DFT-r2SCAN gives tetragonal Fe3Rh4 (I4/mmm, no. 139) a ħω_p of 5.27 eV, a √⟨v_F²⟩ of 5.35 ×10⁵ m/s, a product of resistivity and mean free path of 11.7 ×10⁻¹⁶ Ω m², a smallest principal plasma frequency of 4.33 eV, a Drude plasma energy (maximum over directions) of 5.68 eV and a product of bulk resistivity and mean free path (ρ_0λ) along the optimal axis of 9.51 ×10⁻¹⁶ Ω m².
r2SCAN+rVV10 predicts that La2LuSe3 (P-3m1) has a ħω_p of 4.99 eV, a √⟨v_F²⟩ of 6.83 ×10⁵ m/s, a product of resistivity and mean free path of 14.4 ×10⁻¹⁶ Ω m², a smallest principal plasma frequency of 4.81 eV, a Drude plasma energy (maximum over directions) of 5.33 eV and a product of bulk resistivity and mean free path (ρ_0λ) along the optimal axis of 13.2 ×10⁻¹⁶ Ω m².
DFT-r2SCAN gives TiTaMnCo (F-43m) a ħω_p of 3.72 eV, a √⟨v_F²⟩ of 3.76 ×10⁵ m/s, a product of resistivity and mean free path of 14.0 ×10⁻¹⁶ Ω m² and a transport spin polarization P_t of 42 %.
DFT-r2SCAN gives tetragonal Hf2HgPd3 (P4mm, no. 99) a ħω_p of 3.59 eV, a √⟨v_F²⟩ of 4.88 ×10⁵ m/s, a product of resistivity and mean free path of 19.3 ×10⁻¹⁶ Ω m², a smallest principal plasma frequency of 2.71 eV, a Drude plasma energy (maximum over directions) of 3.95 eV and a product of bulk resistivity and mean free path (ρ_0λ) along the optimal axis of 16.1 ×10⁻¹⁶ Ω m².
DFT-r2SCAN gives orthorhombic CoFeMn2P2 (Pmc21, no. 26) a ħω_p of 1.84 eV, a √⟨v_F²⟩ of 1.85 ×10⁵ m/s, a product of resistivity and mean free path of 29.1 ×10⁻¹⁶ Ω m², a smallest principal plasma frequency of 0.86 eV, a Drude plasma energy (maximum over directions) of 2.26 eV and a product of bulk resistivity and mean free path (ρ_0λ) along the optimal axis of 20.2 ×10⁻¹⁶ Ω m².
DFT-r2SCAN gives hexagonal LaSc6Y (P-6m2, no. 187) a ħω_p of 2.20 eV, a √⟨v_F²⟩ of 2.10 ×10⁵ m/s, a product of resistivity and mean free path of 24.5 ×10⁻¹⁶ Ω m², a smallest principal plasma frequency of 1.60 eV, a Drude plasma energy (maximum over directions) of 3.06 eV and a product of bulk resistivity and mean free path (ρ_0λ) along the optimal axis of 14.6 ×10⁻¹⁶ Ω m².
r2SCAN+U+rVV10 gives trigonal Br6CuRb2V (P-3m1, no. 164) a ħω_p of 0.18 eV, a √⟨v_F²⟩ of 0.75 ×10⁵ m/s, a smallest principal plasma frequency of 0.15 eV, a Drude plasma energy (maximum over directions) of 0.19 eV and a transport spin polarization P_t of 99 %.
DFT-r2SCAN gives orthorhombic Co2IrZr3 (Cmmm, no. 65) a ħω_p of 4.31 eV, a √⟨v_F²⟩ of 4.44 ×10⁵ m/s, a product of resistivity and mean free path of 12.7 ×10⁻¹⁶ Ω m², a smallest principal plasma frequency of 3.64 eV, a Drude plasma energy (maximum over directions) of 4.92 eV and a product of bulk resistivity and mean free path (ρ_0λ) along the optimal axis of 9.84 ×10⁻¹⁶ Ω m².
DFT-r2SCAN gives orthorhombic Pd8Sb2Zn (Immm, no. 71) a ħω_p of 4.35 eV, a √⟨v_F²⟩ of 6.39 ×10⁵ m/s, a product of resistivity and mean free path of 17.5 ×10⁻¹⁶ Ω m², a smallest principal plasma frequency of 4.07 eV, a Drude plasma energy (maximum over directions) of 4.86 eV and a product of bulk resistivity and mean free path (ρ_0λ) along the optimal axis of 14.1 ×10⁻¹⁶ Ω m².
DFT-r2SCAN predicts that orthorhombic MgPRh (Pnma, no. 62) has a ħω_p of 3.84 eV, a √⟨v_F²⟩ of 4.73 ×10⁵ m/s, a product of resistivity and mean free path of 17.2 ×10⁻¹⁶ Ω m², a smallest principal plasma frequency of 2.92 eV, a Drude plasma energy (maximum over directions) of 4.61 eV and a product of bulk resistivity and mean free path (ρ_0λ) along the optimal axis of 11.7 ×10⁻¹⁶ Ω m².
DFT-r2SCAN gives Hf4CuGe4 (C2/m) a ħω_p of 3.25 eV, a √⟨v_F²⟩ of 4.39 ×10⁵ m/s, a product of resistivity and mean free path of 21.8 ×10⁻¹⁶ Ω m², a smallest principal plasma frequency of 2.89 eV, a Drude plasma energy (maximum over directions) of 3.55 eV and a product of bulk resistivity and mean free path (ρ_0λ) along the optimal axis of 18.2 ×10⁻¹⁶ Ω m².
DFT-r2SCAN predicts that orthorhombic La3Mg4Si4 (Immm, no. 71) has a ħω_p of 2.44 eV, a √⟨v_F²⟩ of 3.23 ×10⁵ m/s, a product of resistivity and mean free path of 32.6 ×10⁻¹⁶ Ω m², a smallest principal plasma frequency of 2.36 eV, a Drude plasma energy (maximum over directions) of 2.57 eV and a product of bulk resistivity and mean free path (ρ_0λ) along the optimal axis of 31.5 ×10⁻¹⁶ Ω m².
DFT-r2SCAN gives monoclinic Ba2Ge2Si (C2/m, no. 12) a ħω_p of 2.58 eV, a √⟨v_F²⟩ of 4.87 ×10⁵ m/s, a product of resistivity and mean free path of 40.2 ×10⁻¹⁶ Ω m², a smallest principal plasma frequency of 1.32 eV, a Drude plasma energy (maximum over directions) of 3.61 eV and a product of bulk resistivity and mean free path (ρ_0λ) along the optimal axis of 23.8 ×10⁻¹⁶ Ω m².
DFT-r2SCAN gives orthorhombic DyGaPd (Pnma, no. 62) a ħω_p of 3.84 eV, a √⟨v_F²⟩ of 4.59 ×10⁵ m/s, a product of resistivity and mean free path of 16.1 ×10⁻¹⁶ Ω m², a smallest principal plasma frequency of 3.08 eV, a Drude plasma energy (maximum over directions) of 4.17 eV and a product of bulk resistivity and mean free path (ρ_0λ) along the optimal axis of 13.5 ×10⁻¹⁶ Ω m².
DFT-r2SCAN gives tetragonal Hf2MnZn (P4/mmm, no. 123) a ħω_p of 3.65 eV, a √⟨v_F²⟩ of 4.19 ×10⁵ m/s, a product of resistivity and mean free path of 16.5 ×10⁻¹⁶ Ω m², a smallest principal plasma frequency of 3.26 eV, a Drude plasma energy (maximum over directions) of 3.83 eV and a product of bulk resistivity and mean free path (ρ_0λ) along the optimal axis of 15.0 ×10⁻¹⁶ Ω m².
r2SCAN+rVV10 gives monoclinic InSbTe3 (P21/m, no. 11) a ħω_p of 0.74 eV, a √⟨v_F²⟩ of 2.89 ×10⁵ m/s, a product of resistivity and mean free path of 295 ×10⁻¹⁶ Ω m², a smallest principal plasma frequency of 0.57 eV, a Drude plasma energy (maximum over directions) of 0.82 eV and a product of bulk resistivity and mean free path (ρ_0λ) along the optimal axis of 255 ×10⁻¹⁶ Ω m².